Calculated properties

1. zinc-blende InP (space group F-43m), N on P's site next to Si on In's site: r2SCAN lowest energy found relative to the nearest pair (charge +1, 4.9 Å apart) -0.09 eV
2. zircon-type hafnium silicate, Al-Ti pair (AlSi–TiHf): r2SCAN lowest energy found relative to the nearest pair (charge -1, 4.65 Å apart) 0.17 eV